At the r2SCAN level, a (100)-oriented Sr₂Ir(OH)₈ surface (P2₁/c) (top layer H (out of OH), then O, H, O (out of OH) and Sr, from the bulk band edges) shows an E_vac − E_VBM of 4.50 eV. At the HISS+SOC level, a 2D sheet of ZrS₂I₂ (C2/m) (4-layer) shows an E_vac − E_VBM of 6.80 eV.